Calculated properties

## Li3Hg3Sn (R3m)
r2SCAN+rVV10 results
total magnetic moment per formula unit: 0.00 μB

## Cs3F9HgK2 (P-3m1)
r2SCAN results
total spin moment: 2.00 μB/formula unit

## MnW2Si (Fm-3m)
PBEsol results
remark: not the ground state
net magnetic moment: 1.53 μB/formula unit

## Nb3Co8 (C2/m)
LDA results
remark: another spin order may be lower
net magnetic moment: 4.83 μB/formula unit

## FeMnPt (Cm)
PBE results
total spin moment: 0.00 μB per formula unit

## KNbS2 (P-6m2)
r2SCAN results
magnetic moment: 0.00 μB/formula unit

## FeZn (Pm-3m)
HSE06 results
remark: another spin order may be lower
total spin moment: 3.06 μB/formula unit

## Pb2MnO4 (P42/mbc)
r2SCAN+U results
net magnetic moment per f.u.: 0.00 Bohr magnetons